At the dielectric-dependent PBE0 level, the a-Ti0.9Al0.1O1.95/Ga2AsSb interface (remark: a learned potential made the glass; this method failed its lab check) shows a calculated insulator gap of 4.752 eV.